Computed values

| compound | space group | functional | remark | result |
|---|---|---|---|---|
| Cd6In | P4/mmm, No. 123 | r2SCAN meta-GGA | - | unit-cell volume 165.8 Å³; number of formula units Z 1; volume per atom 23.69 Å³ |
| VPt3 | Pm-3m, No. 221 | r2SCAN meta-GGA | - | volume of the unit cell (Z = 1) 59.23 Å³ |
| Ti6CoCu5 | Cmm2, No. 35 | r2SCAN meta-GGA | - | unit cell volume 334.3 Å³; number of formula units Z 2 |
| In6Sb5Bi | P-4m2, No. 115 | r2SCAN meta-GGA | - | unit cell volume 429.3 Å³; number of formula units Z 1 |
| Mn3AlTe6 | Pm, No. 6 | DFT (PBEsol) | - | unit cell volume 257.3 Å³; number of atoms in the cell 10; volume per atom 25.73 Å³ |
| Tl2AlF6 | C2/m | r2SCAN meta-GGA | - | unit-cell volume (Z = 2) 267.4 Å³; volume per atom 14.86 Å³ |
| Au2AlGaO4 | R-3m, No. 166 | HSE12s | - | volume of the unit cell (hexagonal axes) 274.3 Å³; number of atoms in the cell 24 |
| Co4NbV3 | I4/mmm, No. 139 | DFT (PBEsol) | - | cell volume (16 atoms) 190.0 Å³ |
| HgGeZn2Te4 | C2/m | DFT (PBEsol) | - | unit cell volume 389.6 Å³; number of formula units Z 2 |
| Ba4Si2SeS7 | P1, No. 1 | DFT (PBEsol) | - | unit-cell volume 370.5 Å³; number of formula units Z 1 |
| cubic CsCaBr3 | - | SCAN | - | cell volume 184.4 Å³; number of formula units Z 1; volume per atom 36.89 Å³ |
| CoNiCuAl | F-43m, No. 216 | RPBE | not the ground state | unit cell volume (16 atoms) 193.7 Å³ |
| Au2LiZn4 | R-3m, No. 166 | PET-MAD-S 1.6 (machine-learned potential) | - | unit cell volume (hexagonal axes, Z = 3) 338.4 Å³ |
| SiGeP2O | P21, No. 4 | SevenNet-l3i5+D3(BJ) (machine-learned potential) | - | volume of the conventional unit cell (Z = 2) 165.4 Å³ |
| CdAs2O6 | P-31m, No. 162 | r2SCAN meta-GGA | - | unit cell volume 99.72 Å³; number of formula units Z 1 |
| Cd2SeTe | P3m1, No. 156 | SevenNet-0 (machine-learned potential) | - | unit cell volume 132.5 Å³; number of formula units Z 1; volume per atom 33.13 Å³ |
| δ-TiN | - | r2SCAN meta-GGA | - | conventional cell volume 76.21 Å³; number of atoms in the cell 8 |
| NiAgIr6 | P4/mmm, No. 123 | PET-OMat-S (machine-learned potential) | - | cell volume 115.8 Å³; number of formula units Z 1 |
| CdGa2Sb2 | Cmmm, No. 65 | PBE+D3(BJ) | - | volume of the unit cell 238.3 Å³; number of atoms in the cell 10 |
| RbNaZn2P2 | P-3m1, No. 164 | r2SCANh+SOC | - | unit cell volume 137.2 Å³; number of atoms in the cell 6 |
| Zr2AlIn | I4/mmm, No. 139 | DFT (PBEsol) | - | unit-cell volume 160.3 Å³; number of formula units Z 2; volume per atom 20.03 Å³ |
| Mo2VRh | P4/mmm, No. 123 | r2SCAN meta-GGA | - | cell volume V 58.17 Å³; number of formula units Z 1 |
| Ag3Mg5 | Amm2, No. 38 | DFT (PBEsol) | - | unit cell volume 302.2 Å³; number of formula units Z 2 |
| MnZrGeN3 | C2 | r2SCAN meta-GGA | - | unit cell volume (144 atoms) 1740 Å³; volume per atom 12.08 Å³ |
| Cd4SO3 | P63mc, No. 186 | DFT (PBEsol) | - | unit cell volume (16 atoms) 289.6 Å³ |
| Ta3NbPd8 | C2/m, No. 12 | DFT (PBEsol) | - | unit-cell volume 366.3 Å³; number of formula units Z 2; volume per atom 15.26 Å³ |
| Pt | Fm-3m, No. 225 | optB86b-vdW | - | unit-cell volume (4 atoms) 61.48 Å³; volume per atom 15.37 Å³ |
| Bi2InTe2Se2Cl | Cm, No. 8 | PET-MAD-S 1.6 (machine-learned potential) | doubtful: this method may have relaxed the cell to another structure than the given one | unit-cell volume 489.3 Å³; number of atoms in the cell 16 |
| Ir2WO6 | Pbcn | B3LYP | - | cell volume 398.2 Å³; number of atoms in the cell 36 |
| 3C-SiC | F-43m, No. 216 | Vashishta (force field) | - | unit cell volume (8 atoms) 82.78 Å³ |
| BaScP | P4/nmm, No. 129 | HISS | - | conventional cell volume 191.6 Å³; number of atoms in the cell 6 |
| C16H15NO3S | P-1 | r2SCAN+rVV10 | - | volume of the unit cell 667.4 Å³; number of formula units Z 2 |